Simulation summary

| formula | symmetry | method | result |
|---|---|---|---|
| ZrV3Ru2B | Fd-3m | DFT-PBE | cell volume V 1602 Å³; number of atoms in the cell 112 |
| HfZrAu10Ag4 | Cmmm | SevenNet-l3i5 (machine-learned potential) | unit-cell volume 589.8 Å³; number of formula units Z 2 |
| Ag2BeSiTe4 | I-4 | hybrid DFT (HSE06) | conventional cell volume (16 atoms) 449.0 Å³ |
| NbGe5 | P-1 | DFT (r2SCAN) | cell volume (Z = 12) 1470 Å³; volume per atom 20.41 Å³ |
| FePt2SbO8 | Immm | r2SCAN+U | volume of the unit cell 264.2 Å³; number of atoms in the cell 24; volume per atom 11.01 Å³ |
| L12 Ni3Ge | Pm-3m | DFT-PBE | volume of the conventional unit cell (4 atoms) 45.88 Å³ |
| Co2P5O16 | P2/c | r2SCAN+U | unit-cell volume (46 atoms) 581.0 Å³ |
| Ti4C3Bi | R-3m | DFT (r2SCAN) | volume of the conventional unit cell (hexagonal axes, Z = 3) 314.2 Å³ |
| CsLaAsCl | R3m | DFT-PBEsol | cell volume (hexagonal axes) 416.4 Å³; number of atoms in the cell 12 |
| NaAgPb5 | P4/mmm | r2SCAN+rVV10 | volume of the conventional unit cell 198.3 Å³; number of atoms in the cell 7 |
| Li5S2Cl | Imm2 | DFT (r2SCAN) | unit cell volume (16 atoms) 276.8 Å³; volume per atom 17.30 Å³ |
| Cu3AsP | P4_2/nmc | r2SCAN+rVV10 | unit cell volume 628.0 Å³; number of formula units Z 8 |